anatase HfO2, at 12 GPa | r²SCAN | lowest zone-centre optic mode frequency (negative when imaginary): 123.6 cm-1
Ca2RuCu3Ga4 in P-4m2 | r²SCAN | Re εr at 633 nm wavelength: -13 | absorptive part ε2 of the complex permittivity for 633 nm light: 19
FeGa3 in P42/mnm | r²SCAN | rms atomic displacement of iron per Cartesian direction at 298 K: 0.059 Å | rms atomic displacement of gallium per Cartesian direction at 298 K: 0.087 Å
Rb2GeF4Br2 in I4/mmm, +1.5% biaxial strain in the (100) plane | r²SCAN | calculated energy band gap: 4.47 eV
anatase TiO2 | r²SCANh | calculated minimum direct energy gap: 3.74 eV | calculated density: 3.91 g/cm^3 | formation energy ΔEcp relative to the most competing phases: -156 meV atom⁻¹ [expt.: smallest direct gap 3.5 eV (anatase), density 3.9 g/cm³ (anatase, specific gravity)]
MgGeS3 in P21/c | r²SCAN+rVV10 | average partial charge on magnesium by Bader partitioning: 1.69 e | average partial charge on germanium by Bader partitioning: 1.43 e | average partial charge on sulfur by Bader partitioning: -1.04 e
ordered LaPtSb0.25As0.75 in Imm2 | r²SCAN | calculated density: 9.979 g/cm^3 | nearest-neighbor distance averaged over all atoms: 2.757 Å | lattice parameter a: 4.419 Å | b: 16.48 Å | lattice constant c: 7.686 Å | mean nearest-neighbour (NN) distance of arsenic for a coordination number of 3: 2.534 Å
ScNi3Zn2 in P6/mmm | r²SCAN | worst-axis ρ0λ: 17.2 ×10⁻¹⁶ Ω m²
Y2TeS2 in Immm | Boltzmann equation in r²SCAN+rVV10 | off-diagonal share of the lattice thermal conductivity at room temperature from r2SCAN Boltzmann transport: 2.23 % | κL anisotropy (max/min) at room temperature from the r²SCAN phonon BTE: 1.58 | smallest eigenvalue of the κL tensor at room temperature (r2SCAN-BTE): 3.70 W/m-K | r2SCAN BTE mode-averaged phonon linewidth normalized by frequency at room temperature: 5.09 % | κl,avg (300 K, phonon BTE, r2SCAN): 5.00 W/m-K | r²SCAN+rVV10 κl,avg at room temperature and grain size d = 20 nm: 2.25 W/m-K
Sr2ZnGe3 in P63/mmc | r²SCAN | elastic constant C11: 110 GPa | elastic constant C12: 36.4 GPa | elastic constant C13: 28.1 GPa | elastic constant C33: 72.1 GPa | elastic constant C44: 38.6 GPa
K2Ga3 in I4/mmm | r²SCAN | occupation n_3p per K atom: 6.0 | DOS-weighted average of E − E_VBM over occupied K 3p states: -15.63 eV | occupation n_4s per Ga atom: 1.1 | DOS-weighted average of E − E_VBM over occupied Ga 4s states: -5.89 eV | occupation n_4p per Ga atom: 2.3 | DOS-weighted average of E − E_VBM over occupied Ga 4p states: -2.55 eV
Y3Co8Al in R3m | r²SCAN | net spin moment: 0.88 μB/atom